Q: What does r2SCAN give for Ti8PdZn3 in P4/mmm?
A: The colour CIELAB (L*) is 81, the colour CIELAB (a*) is -2, the colour CIELAB (b*) is 6 and the colour CIELAB (C*) is 7.

Task: estimate the r2SCAN result for Ni2Rh4Sn2B in I4/mmm.
Answer: colour CIELAB (L*) 83, colour CIELAB (a*) -2, colour CIELAB (b*) 7 and colour CIELAB (C*) 7